Computed values

crystal  symmetry  case  functional  result
tetragonal germanium phosphide  -  wavelength: 800, thickness: 10  PBEsol  chroma 9; solar-weighted absorptance of a planar surface 36 %; light transmittance τ_v of a layer of thickness 10 nm under daylight illumination 15 %; width of the energy window where the principal components of Re ε differ in sign 0.57 eV; difference in reflectivity between polarization directions at a wavelength of 800 nm 23 points
NiGeSe  F-43m  wavelength: 633, thickness: 10  PBEsol  chroma 7; solar-weighted absorptance of a planar surface 40 %; light transmittance τ_v of a layer of thickness 10 nm under daylight illumination 17 %; width of the energy window where the principal components of Re ε differ in sign 0.00 eV; difference in reflectivity between polarization directions at a wavelength of 633 nm 0 points; average C_abs/V of a small sphere in water (λ = 400–700 nm) 9.2 μm² per μm³
Pt4Sn6Sb3Te3  R3  wavelength: 633, thickness: 10  r2SCAN  chroma 1; solar-weighted absorptance of a planar surface 48 %; luminous transmittance T_lum at a film thickness of 10 nm 17 %; width of the energy window where the principal components of Re ε differ in sign 0.00 eV
BaIn  Pm-3m  wavelength: 633, thickness: 10  PBE  chroma 15; solar-weighted absorptance of a planar surface 36 %; light transmittance τ_v of a layer of thickness 10 nm under daylight illumination 41 %; width of the energy window where the principal components of Re ε differ in sign 0.00 eV; difference in reflectivity between polarization directions at a wavelength of 633 nm 0 points
BaSi3  P63/mmc  wavelength: 633, thickness: 10  PBE  chroma 3; solar-weighted absorptance of a planar surface 45 %; width of the energy window where the principal components of Re ε differ in sign 0.65 eV; difference in reflectivity between polarization directions at a wavelength of 633 nm 27 points
IrSn  P213  wavelength: 633, thickness: 10  PBEsol  chroma 8; solar-weighted absorptance of a planar surface 47 %; light transmittance τ_v of a layer of thickness 10 nm under daylight illumination 18 %; width of the energy window where the principal components of Re ε differ in sign 0.00 eV; difference in reflectivity between polarization directions at a wavelength of 633 nm 0 points; average C_abs/V of a small sphere in water (λ = 400–700 nm) 11.4 μm² per μm³
Na2PtIn  F-43m  wavelength: 633, thickness: 10  PBE  chroma 15; solar-weighted absorptance of a planar surface 33 %; light transmittance τ_v of a layer of thickness 10 nm under daylight illumination 49 %; width of the energy window where the principal components of Re ε differ in sign 0.00 eV; difference in reflectivity between polarization directions at a wavelength of 633 nm 0 points; average C_abs/V of a small sphere in water (λ = 400–700 nm) 31.8 μm² per μm³
Cs4PtAu3  C2/m  wavelength: 1064, thickness: 10  PBEsol  chroma 5; solar-weighted absorptance of a planar surface 65 %; light transmittance τ_v of a layer of thickness 10 nm under daylight illumination 69 %; width of the energy window where the principal components of Re ε differ in sign 1.24 eV; difference in reflectivity between polarization directions at a wavelength of 1064 nm 70 points
Ca2MgIn3  P3m1  wavelength: 300, thickness: 10  PBEsol  chroma 1; solar-weighted absorptance of a planar surface 40 %; luminous transmittance T_lum at a film thickness of 10 nm 21 %; width of the energy window where the principal components of Re ε differ in sign 0.00 eV
Mg3VPt4  I4/mmm  wavelength: 633, thickness: 10  r2SCAN  chroma 6; solar-weighted absorptance of a planar surface 32 %; light transmittance τ_v of a layer of thickness 10 nm under daylight illumination 27 %; width of the energy window where the principal components of Re ε differ in sign 0.00 eV; difference in reflectivity between polarization directions at a wavelength of 633 nm 11 points
HfMoSi  F-43m  wavelength: 633, thickness: 10  PBE  chroma 8; solar-weighted absorptance of a planar surface 37 %; luminous transmittance T_lum at a film thickness of 10 nm 19 %; width of the energy window where the principal components of Re ε differ in sign 0.00 eV
Pa3Os2RhP3  P3m1  wavelength: 633, thickness: 10  r2SCAN  chroma 3; solar-weighted absorptance of a planar surface 44 %; luminous transmittance T_lum at a film thickness of 10 nm 18 %; width of the energy window where the principal components of Re ε differ in sign 0.09 eV